Simulation summary

1. ordered Mg0.5Zn0.5O (R3m): PBEsol unit cell volume (hexagonal axes, 24 atoms) 285.0 Å³
2. Zr2WAl2 (P4/mbm): r2SCAN+SOC conventional cell volume 185.2 Å³, number of formula units Z 2, volume per atom 18.52 Å³
3. Na2MnTeO6 (R3): r2SCAN+U conventional cell volume (hexagonal axes) 359.1 Å³, number of atoms in the cell 30, volume per atom 11.97 Å³
4. TiCo (P-6m2): AM05 unit cell volume 25.93 Å³, number of atoms in the cell 2
5. Cu7In (Fm-3m): r2SCAN conventional cell volume 405.8 Å³, number of atoms in the cell 32
6. CaIn2C2 (P2/m): MACE-MPA-0 (machine-learned potential) cell volume 93.76 Å³, number of atoms in the cell 5
7. SrMgAg5 (I-4m2): r2SCAN+D3(BJ)-ATM unit cell volume 284.9 Å³, number of formula units Z 2
8. NaCl-type strontium sulfide: PBE cell volume V 222.6 Å³, number of formula units Z 4